DFT results

| Formula | Symmetry | Theory | Formation energy [eV per atom] |
|---|---|---|---|
| AuOSeY | Cmme, No. 67 | r2SCAN | -2.1 |
| lithium tetrachlorogallate | P21/c, No. 14 | r2SCAN | -1.6 |